Calculated properties

triclinic Ta4NiMg3Bi2La2Sr4O24 (P-1, No. 2) was studied in r2SCAN meta-GGA (remark: the magnetic order is undecided), where its total magnetic moment equals 2.0 μB per formula unit.

Within r2SCAN meta-GGA, orthorhombic HfCaO3 (Cmcm, No. 63) is found to have a total magnetic moment of 0.00 μB per formula unit.

CdIn2Se4 (I-42m) was studied in r2SCAN meta-GGA, where its total magnetic moment equals 0.00 μB per formula unit.

Within r2SCAN+rVV10, La3AgSnSe7 (P63) is found to have a total magnetic moment of 0.00 μB per formula unit.

orthorhombic OsCl4 (Cmmm, No. 65) was studied in BEEF-vdW, where its total magnetic moment equals 0.00 μB per formula unit.

monoclinic Cr7In2Fe2S16 (Pm, No. 6) was studied in r2SCAN meta-GGA, where its total magnetic moment equals 12.00 μB per formula unit.

tetragonal RhYH (P4/mmm, No. 123) was studied in r2SCAN meta-GGA, where its total magnetic moment equals 0.00 μB per formula unit.

Within r2SCAN meta-GGA, CrRh4 (I4/m) is found to have a total magnetic moment of 1.76 μB per formula unit.

Within r2SCAN+rVV10, monoclinic Bi2Ba2O2Te3 (C2/m, No. 12) is found to have a total magnetic moment of 0.00 μB per formula unit.

Within DFT (PBE), orthorhombic Cu5Fe3 (Pmm2, No. 25) (remark: another spin order may be lower) is found to have a total magnetic moment of 7.95 μB per formula unit.

monoclinic SnVS4 (P2/m, No. 10) was studied in DFT (PBE) (remark: another spin order may be lower), where its total magnetic moment equals 0.77 μB per formula unit.

tetragonal PdFeP (P4/nmm, No. 129) was studied in r2SCAN meta-GGA (remark: other calculations of this phase find no net moment), where its total magnetic moment equals 0.93 μB per formula unit.

rhombohedral NbEuN2 (R-3m, No. 166) was studied in r2SCAN meta-GGA, where its total magnetic moment equals 0.00 μB per formula unit.

orthorhombic MoUB4 (Cmmm, No. 65) was studied in DFT (PBEsol) (remark: the magnetic order is undecided), where its total magnetic moment equals 0.19 μB per formula unit.

Within r2SCAN+D4, rhombohedral LiGeI3 (R3m, No. 160) is found to have a total magnetic moment of 0.00 μB per formula unit.

Within vdW-DF3-opt2, CePt2 (Fd-3m) (remark: in its own antiferromagnetic order) is found to have a total magnetic moment of 0.00 μB per formula unit.

Within DFT (PBEsol), orthorhombic AlCo3 (Immm, No. 71) (remark: another spin order may be lower) is found to have a total magnetic moment of 4.31 μB per formula unit.

orthorhombic Al2GaAs3 (Pbca, No. 61) was studied in r2SCAN+rVV10, where its total magnetic moment equals 0.00 μB per formula unit.

Within r2SCAN meta-GGA, CeTe2O6 (P21/c) is found to have a total magnetic moment of 0.00 μB per formula unit.

hexagonal SnNi2Ba (P6_3/mmc, No. 194) was studied in r2SCAN meta-GGA, where its total magnetic moment equals 0.00 μB per formula unit.

orthorhombic Cd2PdY (Cmcm, No. 63) was studied in r2SCAN meta-GGA, where its total magnetic moment equals 0.00 μB per formula unit.

Within WC, cubic Au7Co (Fm-3m, No. 225) (remark: not the ground state; doubtful) is found to have a total magnetic moment of 1.74 μB per formula unit.

Within r2SCAN+U+rVV10, Rb3Co2Br8 (R-3m) is found to have a total magnetic moment of 5.00 μB per formula unit.

Within r2SCAN meta-GGA, Zr3Ga (Pm-3n) is found to have a total magnetic moment of 0.26 μB per formula unit.